DFT results

2H-Ge was studied in rSCAN, where its conventional cell volume equals 91.36 Å³ and its number of atoms in the cell equals 4. Within DFT-r2SCAN, BaPbHfNbO₆ (F-43m, cubic) is found to have a volume of the conventional unit cell of 555.6 Å³ and a number of atoms in the cell of 40. Within r²SCAN+rVV10, NASICON-type AgZr₂(PO₄)₃ is found to have a cell volume (hexagonal axes, 108 atoms) of 1543 Å³. W2Mo2S5Se3 (Cm) was studied in GFN1-xTB (tight binding), where its unit cell volume (24 atoms) equals 431.6 Å³ and its volume per atom equals 17.98 Å³. Cd₃Zn₂Se₂Te₃ (Imm2, orthorhombic) was studied in PET-OMat-S (machine-learned potential), where its cell volume equals 617.2 Å³ and its number of formula units Z equals 2. SnSF₂ (P3₁21, trigonal) was studied in r²SCAN+rVV10, where its unit-cell volume equals 404.6 Å³ and its number of formula units Z equals 6. Cd₆S₃Te₂Se (P31m, trigonal) was studied in PET-OMat-S (machine-learned potential), where its unit cell volume equals 359.8 Å³, its number of formula units Z equals 1 and its volume per atom equals 29.99 Å³. W₂Mo₂S₇Se (Pm, monoclinic) was studied in GFN1-xTB (tight binding), where its unit cell volume equals 208.8 Å³ and its number of formula units Z equals 1. CoRuAl₂ (P4/mmm, tetragonal) was studied in DFT-PBE, where its unit cell volume (4 atoms) equals 50.61 Å³ and its volume per atom equals 12.65 Å³. MnBi₂O₆ (P-31m, trigonal) was studied in DFT-PBEsol (remark: not the ground state), where its cell volume V (Z = 1) equals 111.5 Å³ and its volume per atom equals 12.39 Å³. Within DFT-PBEsol, CaWF₆ (Fm-3m, cubic) is found to have a volume of the unit cell (32 atoms) of 593.6 Å³. Within DFT-PBEsol, Zr₆O (P-31m, trigonal) is found to have a cell volume of 138.0 Å³ and a number of formula units Z of 1. Within r²SCAN+rVV10, CdIn2HfO4 (P-3m1) is found to have a conventional cell volume of 137.9 Å³ and a number of formula units Z of 1. Within r²SCAN+rVV10, Ba3La3YTe8 (R-3m) is found to have a volume of the conventional unit cell (hexagonal axes) of 1773 Å³, a number of formula units Z of 3 and a volume per atom of 39.40 Å³. Within SevenNet-0 (machine-learned potential), Pb2SnTiO6 (Pmm2) is found to have a volume of the conventional unit cell of 137.7 Å³ and a number of formula units Z of 1. ordered Ga₀.₅Al₀.₅As (Ima2, orthorhombic) was studied in GFN1-xTB (tight binding), where its conventional cell volume (32 atoms) equals 729.8 Å³. cubic GaV₄S₈ was studied in PBE+D3, where its cell volume V equals 866.3 Å³ and its number of atoms in the cell equals 52. Within rev-vdW-DF2, Rb6PtTe (Amm2) is found to have a unit cell volume (16 atoms) of 847.0 Å³. LiIrGa₂ (Fm-3m, cubic) was studied in DFT-r2SCAN, where its conventional cell volume (Z = 4) equals 219.0 Å³. W4C3 (Cmmm) was studied in DFT-PBEsol, where its unit cell volume equals 155.1 Å³, its number of atoms in the cell equals 14 and its volume per atom equals 11.08 Å³. YMn2PN (Cmcm) was studied in DFT-r2SCAN, where its cell volume V (Z = 4) equals 278.4 Å³. W₂Mo₅Co (Pmmm, orthorhombic) was studied in PET-OMat-S (machine-learned potential), where its cell volume (Z = 1) equals 122.5 Å³ and its volume per atom equals 15.31 Å³. Li₂Co₂GeO₅ (Cc, monoclinic) was studied in r²SCAN+U, where its volume of the unit cell equals 445.6 Å³ and its number of atoms in the cell equals 40. Within DFT-PBEsol, ScZrRuRh (F-43m, cubic) is found to have a unit cell volume (16 atoms) of 264.5 Å³. Within r²SCAN+rVV10, Rb₂CuHgBr₅ (Cmc2₁, orthorhombic) is found to have a unit cell volume of 1131 Å³, a number of formula units Z of 4 and a volume per atom of 31.41 Å³. B₂Al₂NAs₃ (C2, monoclinic) was studied in DFT-HSE06, where its unit cell volume (Z = 2) equals 234.6 Å³ and its volume per atom equals 14.66 Å³. Within DFT-PBEsol, orthorhombic SnF₂ is found to have a cell volume (Z = 4) of 209.4 Å³. In₄NPAs₂ (I-4, tetragonal) was studied in PBEsol+D3(BJ), where its unit cell volume (Z = 2) equals 368.7 Å³. Rb₂PtAs₂ (Pnma, orthorhombic) was studied in DFT-r2SCAN, where its cell volume V equals 651.6 Å³ and its number of atoms in the cell equals 20. Within DFT-PBEsol, Ge6S3Se2Te (Cm) is found to have a unit cell volume of 515.1 Å³ and a number of atoms in the cell of 24. Ga₅N₃SeS₂ (Pmm2, orthorhombic) was studied in DFT-PBEsol, where its unit cell volume (11 atoms) equals 168.3 Å³. Within DFT-r2SCAN, Rb2PaNp3O12 (P1) is found to have a volume of the unit cell of 355.9 Å³ and a number of formula units Z of 1.